{"formula": "orthorhombic MnRhP2", "sg": "Pmc2_1", "xc": "DFT (r2SCAN)", "resistivity–mean free path product along the worst axis [×10⁻¹⁶ Ω m²]": 34.0}
{"formula": "orthorhombic MgSn", "sg": "Pmmn", "xc": "DFT (r2SCAN)", "resistivity–mean free path product along the worst axis [×10⁻¹⁶ Ω m²]": 53.9}
{"formula": "rhombohedral ScTa4C5", "sg": "R-3m", "xc": "DFT (r2SCAN)", "resistivity–mean free path product along the worst axis [×10⁻¹⁶ Ω m²]": 15.0}
{"formula": "orthorhombic SrLaZn4", "sg": "Pmmm", "xc": "DFT (r2SCAN)", "resistivity–mean free path product along the worst axis [×10⁻¹⁶ Ω m²]": 15.7}
{"formula": "monoclinic Y2Rh2Al3", "sg": "C2/m", "xc": "DFT (r2SCAN)", "resistivity–mean free path product along the worst axis [×10⁻¹⁶ Ω m²]": 22.2}
{"formula": "orthorhombic CuGe3As4", "sg": "Pmn2_1", "xc": "DFT (r2SCAN)", "resistivity–mean free path product along the worst axis [×10⁻¹⁶ Ω m²]": 192}
{"formula": "monoclinic Ca6Mg3Ag", "sg": "P2_1/m", "xc": "DFT (r2SCAN)", "resistivity–mean free path product along the worst axis [×10⁻¹⁶ Ω m²]": 26.4}
{"formula": "tetragonal TaNb5Pt2", "sg": "P-4m2", "xc": "DFT (r2SCAN)", "resistivity–mean free path product along the worst axis [×10⁻¹⁶ Ω m²]": 16.9}
{"formula": "monoclinic Zr4V2Zn3C3", "sg": "C2/c", "xc": "DFT (r2SCAN)", "resistivity–mean free path product along the worst axis [×10⁻¹⁶ Ω m²]": 42.1}
{"formula": "tetragonal ScFeBC", "sg": "P4/nmm", "xc": "DFT (r2SCAN)", "resistivity–mean free path product along the worst axis [×10⁻¹⁶ Ω m²]": 20.3, "transport spin polarization [%]": -11}
{"formula": "Mg2Ga5Al2", "sg": "P-1", "xc": "DFT (r2SCAN)", "resistivity–mean free path product along the worst axis [×10⁻¹⁶ Ω m²]": 16.1}
{"formula": "tetragonal Ag2Ga2Sn", "sg": "P4/mbm", "xc": "DFT (r2SCAN)", "resistivity–mean free path product along the worst axis [×10⁻¹⁶ Ω m²]": 13.3}